Simulation summary

Ba4Y2Cu5O14 (Cm) by r2SCAN => energy above the hull (EAH) 66 meV atom⁻¹, energy of cohesion 5.08 eV atom⁻¹, DOS at the Fermi level 0.33 per eV per atom, unenhanced Sommerfeld coefficient γ 19.5 mJ/(mol K²), D_calc 6.09 g/cm^3
CaSc2Zn3 (P4/mmm, No. 123) by r2SCAN => energy above the hull (EAH) 14 meV atom⁻¹, energy of cohesion 2.77 eV atom⁻¹, DOS at the Fermi level 0.64 per eV per atom, unenhanced Sommerfeld coefficient γ 9.00 mJ/(mol K²), D_calc 4.48 g/cm^3